Calculated properties

[r²SCAN] Ti8Sr7NaN16 (space group P4mm): conventional cell volume (32 atoms) = 462.4 Å³
[GGA-PBEsol] ilmenite-type VCuO3 (space group R-3): unit cell volume (hexagonal axes) = 291.3 Å³, number of formula units Z = 6
[GGA-PBEsol] In4P3As (space group R3m): volume of the unit cell (hexagonal axes) = 626.0 Å³, number of formula units Z = 3
[r2SCAN+rVV10] Zn3CrP4 (space group P-1): conventional cell volume = 267.5 Å³, number of atoms in the cell = 16
[GGA-PBEsol] TaAlO4 (space group Cmmm): unit-cell volume (Z = 2) = 124.0 Å³
[GGA-PBEsol] Sn3Fe13 (space group Pm-3m): unit-cell volume (16 atoms) = 200.6 Å³
[HSE] Mg5Zr4 (space group I4/mmm): unit cell volume = 409.8 Å³, number of atoms in the cell = 18
[SevenNet-l3i5 (machine-learned potential)] TiSi3C4 (space group Pmm2): volume of the conventional unit cell = 87.81 Å³, number of atoms in the cell = 8
[PET-MAD-S 1.6 (machine-learned potential)] rock-salt YN (space group Fm-3m): volume of the conventional unit cell (8 atoms) = 118.2 Å³
[HSE] Y2N (space group R-3m): unit cell volume (hexagonal axes) = 187.2 Å³, number of atoms in the cell = 9
[rSCAN] AlSb (space group F-43m): unit cell volume = 234.8 Å³, number of atoms in the cell = 8
[OFR2] In2BeSiN4 (space group I-42m): unit-cell volume = 187.1 Å³, number of formula units Z = 2
[GGA-PBEsol] cubic TiC: unit cell volume (Z = 4) = 79.13 Å³, volume per atom = 9.891 Å³
[revTPSS] cubic perovskite ScLaO3: unit cell volume (Z = 1) = 67.12 Å³
[HSE] MnF3 (space group C2/c): unit cell volume (Z = 4) = 217.8 Å³, volume per atom = 13.61 Å³
[PET-OMat-S (machine-learned potential)] Mo2Ti2CN3 (space group P3m1): volume of the unit cell = 80.40 Å³, number of formula units Z = 1
[r²SCAN] BaAg3Ge (space group I4mm): cell volume = 239.8 Å³, number of atoms in the cell = 10
[HISS] Hg4MgSe2Te3 (space group I-4m2): cell volume V = 640.2 Å³, number of formula units Z = 2
[r2SCAN+U] ordered Ga0.5Al1.5O3 (space group P321): cell volume (40 atoms) = 353.2 Å³
[GGA-PBE] ordered Na0.5Li0.5AgTe (space group P-3m1): volume of the unit cell (6 atoms) = 147.5 Å³, volume per atom = 24.58 Å³
[DFT-LDA] GaZn5 (space group P-3m1): conventional cell volume (6 atoms) = 85.07 Å³
[GGA-PBEsol] BeCdSeTe (space group Pmm2): conventional cell volume = 98.95 Å³, number of formula units Z = 1
[r²SCAN] TlB3O6 (space group C2): unit cell volume (20 atoms) = 250.6 Å³, volume per atom = 12.53 Å³
[r²SCAN] ScAlN2 (space group P3m1): volume of the unit cell = 49.39 Å³, number of atoms in the cell = 4